Calculated properties

compound	space group	theory	result	lab value
monoclinic V3SeCl7	Cm	r2SCAN+U+rVV10 shifted to the HSE06 gap	refractive index n for 589 nm light polarised at 43° to the c axis 2.14; RI at 589 nm (vibration direction 44° from a) 2.33; n (E ∥ b, λ = 589 nm) 2.51	-
monoclinic MnMgCsCl6	C2	r2SCAN+U+rVV10 shifted to the HSE06 gap	RI at 589 nm (vibration direction 28° from a) 1.51; refractive index n for 589 nm light polarised at 30° to the c axis 1.82; n (E ∥ b, λ = 589 nm) 1.86	-
Ni2InSeS2	Cc	r2SCAN shifted to the HSE06 gap	RI at 589 nm (vibration direction 6° from a) 3.79; n (E ∥ b, λ = 589 nm) 3.20; refractive index at 589 nm approximately along c* 3.80	-
CsLuP2O7	P21/c	r2SCAN shifted to the HSE06 gap	RI at 589 nm (vibration direction 23° from a) 1.60; n (E ∥ b, λ = 589 nm) 1.62; refractive index n for 589 nm light polarised at 37° to the c axis 1.62	-
C16H15N2O3P	P-1	r2SCAN+rVV10 shifted to the HSE06 gap	index of refraction at 44° to the b-axis for a wavelength of 589 nm 1.62; index of refraction at 50° to the b-axis for a wavelength of 589 nm 1.87; RI at 589 nm (vibration direction 34° from a) 2.01	-
tetragonal GaFr2F5	P4/mmm	r2SCAN shifted to the HSE06 gap	RI at 589 nm (polarization ⊥ c) 1.49; index of refraction for c-polarized light (589 nm) 1.50	-
orthorhombic ScOBr	Pmmn	r2SCAN+rVV10 shifted to the HSE06 gap	refractive index n along [100] at λ = 589 nm 2.07; n (E ∥ b, λ = 589 nm) 1.89; index of refraction for c-polarized light (589 nm) 1.99	-
C24H12Br2O6	P-1	r2SCAN+rVV10 shifted to the HSE06 gap	refractive index n for 589 nm light polarised at 16° to the c axis 1.65; RI at 589 nm (vibration direction 22° from a) 1.86; RI (λ = 589 nm, close to the ac-plane normal) 2.03	-
Sr3Ce3NpN8	R-3m	r2SCAN shifted to the HSE06 gap	RI at 589 nm (polarization ⊥ c) 2.88; index of refraction for c-polarized light (589 nm) 2.47	-
orthorhombic TiAl4La4SrO15	Pmma	r2SCAN shifted to the HSE06 gap	refractive index n along [100] at λ = 589 nm 2.10; n (E ∥ b, λ = 589 nm) 2.10; index of refraction for c-polarized light (589 nm) 2.11	-
orthorhombic MgSrBaAsP	Cmc2_1	r2SCAN+rVV10 shifted to the HSE06 gap	refractive index n along [100] at λ = 589 nm 3.36; n (E ∥ b, λ = 589 nm) 3.38; index of refraction for c-polarized light (589 nm) 3.59	-
ZrTiS6	Pm	r2SCAN+rVV10 shifted to the HSE06 gap	n(589 nm, E ⊥ ab) 3.04; refractive index n along [100] at λ = 589 nm 3.27; n (E ∥ b, λ = 589 nm) 3.85	-
trigonal ZrKRbF6	P-31c	r2SCAN shifted to the HSE06 gap	RI at 589 nm (polarization ⊥ c) 1.40; index of refraction for c-polarized light (589 nm) 1.39	-
orthorhombic Mn2CaO4	Cmcm	r2SCAN+U shifted to the HSE06 gap	refractive index n along [100] at λ = 589 nm 1.09; n (E ∥ b, λ = 589 nm) 2.49; index of refraction for c-polarized light (589 nm) 2.44	Mn2CaO4 (marokite, Pbcm): refractive index 2.42 (single crystal, at 589 nm, greatest principal value, approximate value), refractive index 2.07 (at 589 nm, least principal value)
Rb2Sn2SbP	P3m1	r2SCAN+rVV10 shifted to the HSE06 gap	RI at 589 nm (polarization ⊥ c) 4.27; index of refraction for c-polarized light (589 nm) 2.96	-
monoclinic MnNi2Br6	C2/m	r2SCAN+U+rVV10 shifted to the HSE06 gap	RI at 589 nm (vibration direction 28° from a) 2.04; n (E ∥ b, λ = 589 nm) 2.13; refractive index n for 589 nm light polarised at 44° to the c axis 2.13	-
trigonal CaMnP2O8	P-3	r2SCAN+U shifted to the HSE06 gap	RI at 589 nm (polarization ⊥ c) 2.04; index of refraction for c-polarized light (589 nm) 2.12	-
orthorhombic FeAg2GeSe4	Pmn2_1	r2SCAN shifted to the HSE06 gap	refractive index n along [100] at λ = 589 nm 3.31; n (E ∥ b, λ = 589 nm) 3.34; index of refraction for c-polarized light (589 nm) 3.05	-
rhombohedral AuZnF6	R-3	r2SCAN shifted to the HSE06 gap	RI at 589 nm (polarization ⊥ c) 2.10; index of refraction for c-polarized light (589 nm) 2.25	-
MnV4S8	C2/m	r2SCAN shifted to the HSE06 gap	RI at 589 nm (vibration direction 19° from a) 3.09; n (E ∥ b, λ = 589 nm) 3.63; refractive index n for 589 nm light polarised at 25° to the c axis 3.98	-
rhombohedral In2Mg2CsCl7	R32	r2SCAN+rVV10 shifted to the HSE06 gap	RI at 589 nm (polarization ⊥ c) 1.75; index of refraction for c-polarized light (589 nm) 1.74	-
orthorhombic MgTlCs2Cl5	Immm	r2SCAN+rVV10 shifted to the HSE06 gap	refractive index n along [100] at λ = 589 nm 1.76; n (E ∥ b, λ = 589 nm) 1.75; index of refraction for c-polarized light (589 nm) 1.74	-
rhombohedral GeSbTe3	R-3	r2SCAN shifted to the HSE06 gap+SOC	RI at 589 nm (polarization ⊥ c) 4.52; index of refraction for c-polarized light (589 nm) 4.61	-
monoclinic ZnP2S6	C2/c	r2SCAN shifted to the HSE06 gap	n(589 nm, E ⊥ ab) 2.47; n (E ∥ b, λ = 589 nm) 2.55; refractive index n along [100] at λ = 589 nm 2.61	-
triclinic MnP2O7	P-1	r2SCAN+U shifted to the HSE06 gap	index of refraction at 46° to the b-axis for a wavelength of 589 nm 1.91; refractive index n for 589 nm light polarised at 20° to the c axis 2.00; RI at 589 nm (vibration direction 31° from a) 2.06	-
trigonal PuTlRbF6	P-31c	r2SCAN shifted to the HSE06 gap	RI at 589 nm (polarization ⊥ c) 1.56; index of refraction for c-polarized light (589 nm) 1.54	-
monoclinic Cr2MnNa3O6	C2/m	r2SCAN+U shifted to the HSE06 gap	refractive index n for 589 nm light polarised at 5° to the c axis 1.87; RI at 589 nm (vibration direction 19° from a) 2.06; index of refraction at 11° to the b-axis for a wavelength of 589 nm 2.13	-
rutile ZnF2	P4_2/mnm	r2SCAN shifted to the HSE06 gap	RI at 589 nm (polarization ⊥ c) 1.50; index of refraction for c-polarized light (589 nm) 1.52	refractive index 1.495 (at 589 nm, in the basal plane), refractive index 1.525 (at 589 nm, along c)
triclinic YPSe2S2	P-1	r2SCAN+rVV10 shifted to the HSE06 gap	refractive index n for 589 nm light polarised at 28° to the c axis 2.46; index of refraction at 31° to the b-axis for a wavelength of 589 nm 2.59; RI at 589 nm (vibration direction 13° from a) 2.67	-
orthorhombic AuAgF4	Immm	r2SCAN+rVV10 shifted to the HSE06 gap	refractive index n along [100] at λ = 589 nm 1.68; n (E ∥ b, λ = 589 nm) 1.93; index of refraction for c-polarized light (589 nm) 1.78	-
Cs2LiNd(BO3)2	Pbcm	r2SCAN shifted to the HSE06 gap	refractive index n along [100] at λ = 589 nm 1.75; n (E ∥ b, λ = 589 nm) 1.73; index of refraction for c-polarized light (589 nm) 1.73	-
monoclinic HgAsF7	P2_1/c	r2SCAN+rVV10 shifted to the HSE06 gap	n(589 nm) for E ⊥ bc 1.51; n (E ∥ b, λ = 589 nm) 1.52; index of refraction for c-polarized light (589 nm) 1.58	-